DFT results

When D022 titanium trialuminide is calculated with HSEsol, the formation energy is -0.44 eV per atom. Experiment gives TiAl3 (I4/mmm) a formation enthalpy of -146.44 kJ/mol (298 K).

When Cs5Au2 (C2/c) is calculated with r2SCAN meta-GGA, the states at Fermi level with spin-orbit coupling is 0.67 per eV per atom.

We ran EAM (force field) on Ni3CuAl2 (P3m1) (remark: doubtful: it relaxed to a cell whose proportions differ from the given one's by over 8%) and found that its volume is 12.8 Å³ per atom.

When B2CS (I-42d) is calculated with DFT (PBEsol) (remark: doubtful), the mean electronic relative permittivity is 7.905, the mean lattice thermal conductivity at 300 K is 155.5 W/(m K), the lattice thermal conductivity across the c axis at 300 K is 147.8 W/(m K), the lattice thermal conductivity along the c axis at 300 K is 170.8 W/(m K), the mean lattice thermal conductivity at 300 K with a single isotope of each element is 178.3 W/(m K) and the long-wavelength refractive index (mean over directions) is 2.812.

When P-4m2 HgCdTe2 (112) [zincblende (110)] on I-42d CuGaS2 (110) is calculated with r2SCAN+rVV10, the work of separation is 0.261 J/m², the shortest distance across is 2.47 Å and the interface dipole is -0.424 eV.

We ran r2SCAN+U on Li5Ni4MnO10 (P-1) and found that its magnetisation is 0.55 T.

When SrAg6As2 (P4/mmm) (at 6 GPa) is calculated with DFT (PBEsol), the volume is 18.1 Å³ per atom.

We ran r2SCAN meta-GGA on orthorhombic palladium monosilicide (at 600 K) and found that its cubic forces at classical thermal displacements percent of harmonic is 27, its four phonon percent of heat carrying phonons scattering is 15 and its tunnelling percent of conductivity is 5.

We ran optB88-vdW on PdGeSi (I4mm) and found that its lowest optical phonon at the zone centre (negative if imaginary) is -39.15 cm⁻¹.

We ran r2SCAN meta-GGA on Ga2AsS4 (P4/nnc) and found that its mean Bader basin volume (Ga) is 11.9 Å³, its mean Bader basin volume (As) is 21.0 Å³ and its mean Bader basin volume (S) is 27.5 Å³.

When Fm-3m ErSb(100) on F-43m NdPdBi(100) is calculated with r2SCAN+rVV10, the shortest distance across is 2.76 Å and the interface dipole is 0.32 eV.

We ran r2SCAN meta-GGA on AgAuSe2 (C2/m) and found that its permittivity at 633 nm (ε1) is 0.60 and its permittivity at 633 nm (ε2) is 17.

We ran r2SCAN meta-GGA on Ca3Ni7Zn2 (R-3m) (remark: metallic, and in good metals electrons carry most of the heat) and found that its electronic thermal conductivity by Wiedemann Franz at 300 K is 21 W/(m K), its bulk over shear modulus is 2.28, its longitudinal sound speed is 5.23 km/s, its transverse sound speed is 2.75 km/s, its mean sound speed is 3.07 km/s, its Debye temperature is 373 K and its minimum lattice thermal conductivity is 0.99 W/(m K).

When Ti3P-type Nb3Si (P42/n) (at 300 K) is calculated with r2SCAN meta-GGA (remark: metallic, and in good metals electrons carry most of the heat; the lattice part leaves out scattering by electrons, so may be too high), the electronic thermal conductivity by Wiedemann Franz at 300 K (PBEsol) is 6.6 W/(m K), the lattice thermal conductivity (a) is 10 W/(m K), the lattice thermal conductivity (b) is 10 W/(m K) and the lattice thermal conductivity (c) is 11 W/(m K).

When RbGdO2 (R-3m) (at 300 K) is calculated with r2SCAN meta-GGA, the median speed (heat carriers along the best direction) is 1.9 km/s and the median lifetime (heat carriers along the best direction) is 7.8 ps.

When BaRh2GaSn (I4mm) is calculated with r2SCAN meta-GGA, the bulk modulus is 61 GPa.

When Sc5BiSb3Te (Cmcm) is calculated with DFT (PBEsol), the density of states within about 0.4 eV of the Fermi level is 0.318 states/eV per atom and the energy of mixing from Sc5Bi4Te and Sc5Sb4Te in the I4/mmm structure is 1.434 meV/atom.

We ran DFT (PBEsol) on CaLu2AlO (P4/mmm) (remark: without LO-TO splitting) and found that its highest zone-center phonon frequency is 440 cm⁻¹.

We ran r2SCAN meta-GGA on PuFeAl2 (Cmcm) and found that its net magnetic moment is 0.98 μB per atom.

We ran HSE06 + SOC on holes in ZrTi2Ni4As4 (Pm) and found that its Seebeck coefficient at 300 K (doping 1e+18 per cm³) is 0 μV/K, its Seebeck coefficient at 300 K (doping 1e+19 per cm³) is 0 μV/K, its Seebeck coefficient at 300 K (doping 1e+20 per cm³) is 6 μV/K and its Seebeck coefficient at 300 K (doping 1e+21 per cm³) is 20 μV/K.

When AgSeS2O8 (C2/m) is calculated with r2SCAN+rVV10, the elastic constant (C11) is 41.0 GPa, the elastic constant (C12) is 13.1 GPa, the elastic constant (C13) is 14.2 GPa, the elastic constant (C22) is 154 GPa, the elastic constant (C23) is 35.0 GPa and the elastic constant (C33) is 45.1 GPa.

When the (101) surface of Sc3Ru2Au (P4/mmm) (12.3 Å film) is calculated with DFT-LDA, the calculated band gap is 0.00 eV.

We ran HSE06 hybrid DFT on cobalt arsenic sulfide (CoAsS) (Pmn21) and found that its calculated band gap is 0.84 eV. In the lab, CoAsS (cobaltite, Pca21) shows a band gap of 0.6 eV (298 K).

We ran Meep, on r2SCAN with the gap of HSE06 on CsTi2SbO6 (R3) (gap: HSE06) and found that its mask's difference in best focus between two pitches is 11.1 nm and its contrast of the mask's dense lines is 100 %.